Calculated properties

Hf2Sn2S5Se3 (Pm), Sb substituting for S (site 2 of 5), 1 in 10 by HSE06+D3(BJ) (remark: doubtful: a missing or small moment may come from starting with too little spin, or none) → calculated gap between filled and empty levels 0.000 eV, net spin moment of the cell 0.000 μB, largest spin moment on one atom 0.000 μB
tetragonal tantalum arsenide (TaAs) (I4₁md), point defect Bi_As, 1 in every 18 substituted by hybrid DFT (HSE06) → calculated gap between filled and empty levels 0.000 eV
monoclinic ordered GeSb₂Se₁.₅Te₂.₅ (Cm), point defect P_Se (next to 3 Sb), 1 in every 9 substituted by hybrid DFT (HSE06) → calculated gap between filled and empty levels 0.000 eV
orthorhombic RaAg₂SnS₄ (radium silver tin sulfide) (I222), neutral point defect Sn_S, 32-site supercell by r2SCANh → calculated gap between filled and empty levels 0.581 eV
cubic dimanganese trioxide (Mn₂O₃) (Ia3̄), neutral point defect V_Mn (site 1 of 2), 40-site supercell by DFT (PBEsol) → calculated gap between filled and empty levels 0.166 eV
rhombohedral ordered In₀.₇₅Ga₀.₂₅P₀.₅As₀.₅ (R3m) by TM → calculated gap between filled and empty levels 0.171 eV
tetragonal CdHg₂SeTe₂ (I4̄m2), point defect Sb_Te, 1 in every 10 substituted by DFT (LDA) → calculated gap between filled and empty levels 0.000 eV
stannite Cu2HgSnSe4 (I-42m), Re substituting for Cu, 1 in 8 by r2SCAN+SOC → calculated gap between filled and empty levels 0.000 eV
orthorhombic silver thioarsenate (Ag₃AsS₄) (Pmn2₁), point defect W_Ag (site 2 of 2), 1 in every 12 substituted by hybrid DFT (HSE06) → calculated gap between filled and empty levels 0.000 eV
rhombohedral Cd₄Hg₃S₆Se (R3m), neutral point defect V_S (site 1 of 6), 42-site supercell by BLYP → calculated gap between filled and empty levels 0.000 eV
In4TeSe2S (Pm), Ge substituting for In (site 4 of 8), 1 in 16 by DD-RSH-CAM → calculated gap between filled and empty levels 0.000 eV
rhombohedral BiInMn₂O₆ (bismuth indium manganese oxide) (R3), point defect Mg_Mn (site 1 of 2), 1 in every 8 substituted by DFT (LDA) → calculated gap between filled and empty levels 0.000 eV
cubic intermetallic TiCoCuSn (F4̄3m), point defect As_Sn, 1 in every 8 substituted by r2SCAN+rVV10 (remark: doubtful: the moment doesn't fit the electron count, so bands are partly filled on this k-mesh) → calculated gap between filled and empty levels 0.000 eV
monoclinic Sn₅GeSe₆ (C2/m), neutral point defect V_Se (site 1 of 2), 36-site supercell by hybrid DFT (HSE06) → calculated gap between filled and empty levels 0.000 eV
rhombohedral Mo₈Ga₄₀Ge (molybdenum gallium germanide) (R3̄), neutral point defect Bᵢ, 49-site supercell by hybrid DFT (HSE06) → calculated gap between filled and empty levels 0.000 eV
trigonal MgHg₂Te₃ (magnesium mercury telluride) (P3m1) by r2SCAN+D3(BJ) → calculated gap between filled and empty levels 0.147 eV
BaZrO3 (I4/mcm), Bi substituting for Zr, 1 in 8 by DD-r2SCANH → calculated gap between filled and empty levels 0.000 eV